We ran PBEsol on Cu4Pd5 [I4/mmm, tetragonal] and found that its volume per atom is 13.2 A^3/atom.

When CdZnSr4P2As2 [Pm, monoclinic] is calculated with LDA, the volume per atom is 27.0 A^3/atom.

We ran r2SCAN+rVV10 on CoHo5Sb2 [Pnma, orthorhombic] and found that its volume per atom is 25.3 A^3/atom.

When Fe2CoAl5 [P4/mmm] is calculated with r2SCAN, the volume per atom is 12.3 A^3/atom.

We ran r2SCAN on IrCuO4 [Cmmm, orthorhombic] and found that its volume per atom is 10.2 A^3/atom.

We ran PET-OMAD-S (machine-learned potential) on Sc8C2N2Se3S [C2/m, monoclinic] and found that its volume per atom is 15.1 A^3/atom.

When Ni2Pt2GeSi3 [Pm, monoclinic] is calculated with MACE-MPA-0 (machine-learned potential), the volume per atom is 14.1 A^3/atom.

We ran r2SCAN on Ga3RuY3 [C2/m, monoclinic] and found that its volume per atom is 21.9 A^3/atom.